Computed values

Within r2SCAN+U, NbCrBa2O6 (P63/mmc, #194) is found to have a root mean square atomic displacement (O, ∥ c, 298 K) of 0.079 Å and an O RMS displacement ⊥ c at 298 K of 0.080 Å.